Simulation summary

Ta$_{2}$WRu (F$\bar{4}$3m)
functional: PBEsol
lowest zone-center optical phonon frequency (negative if imaginary): 153.8 cm⁻¹
coefficient of linear expansion at 300 K averaged over the three principal axes: 5.905 10⁻⁶/K
Grüneisen coefficient at a temperature of 300 K: 1.884
heat capacity at 300 K under constant pressure: 97.92 J/(mol K)
S_298.15: 138.36 J/(mol K)

non-crystalline (HfO$_{2}$)$_{0.58}$(MgO)$_{0.42}$
functional: r2SCAN+rVV10
remark: a learned potential made the glass
lattice vibrational entropy at 300 K: 2.31 k_B per atom
zero-point energy (ZPE): 68.7 meV atom⁻¹

HfVZn$_{4}$ (F$\bar{4}$3m)
functional: r²SCAN
energy above the convex hull: 0.0 meV atom⁻¹
cohesive energy: 3.05 eV per atom
Fermi-level density of states: 0.35 per eV per atom
bare Sommerfeld coefficient: 4.98 mJ/(mol K²)
density: 9.02 g/cm³
ΔE$_{f}$ with SOC: -0.229 eV per atom

B2 ruthenium monosilicide (RuSi)
functional: PBEsol+DMFT
Sommerfeld coefficient γ: 0.630 mJ/(mol K²)

BaFe$_{2}$SbAs (I4mm), on the lattice of BaMn2SbAs
functional: PBEsol+DMFT
Sommerfeld coefficient γ: 20.575 mJ/(mol K²)

NbFeP (Pnma), (010)-oriented surface, 5.3 Å film
functional: PBEsol+DMFT
Sommerfeld coefficient γ: 12.678 mJ/(mol K²)

NbPd$_{2}$Pt$_{5}$ (I4/mmm)
functional: r²SCAN
energy above the convex hull: 1 meV atom⁻¹
cohesive energy: 5.80 eV per atom
Fermi-level density of states: 0.98 per eV per atom
bare Sommerfeld coefficient: 18.40 mJ/(mol K²)
density: 17.25 g/cm³
ΔE$_{f}$ with SOC: -0.409 eV per atom

Nb$_{6}$PtAg (Pm$\bar{3}$)
functional: PBEsol+DMFT
Sommerfeld coefficient γ: 26.040 mJ/(mol K²)

ZrTa$_{5}$C$_{6}$ (C2/m)
functional: r²SCAN
energy above the convex hull: 1 meV atom⁻¹
cohesive energy: 8.35 eV per atom
Fermi-level density of states: 0.30 per eV per atom
bare Sommerfeld coefficient: 8.4 mJ/(mol K²)
density: 12.99 g/cm³
ΔE$_{f}$ with SOC: -0.749 eV per atom

VCoAs (Pnma), (001) surface, 6.8 Å film
functional: PBEsol+DMFT
Sommerfeld coefficient γ: 17.505 mJ/(mol K²)

Ti$_{2}$S (P6$_{3}$/mmc), on the lattice of Zr2S
functional: PBEsol+DMFT
Sommerfeld coefficient γ: 7.380 mJ/(mol K²)

Mn3Si4 (I4/mmm)
functional: r²SCAN
energy above the convex hull: 92 meV atom⁻¹
cohesive energy: 4.24 eV per atom
Fermi-level density of states: 0.40 per eV per atom
bare Sommerfeld coefficient: 6.65 mJ/(mol K²)
density: 6.06 g/cm³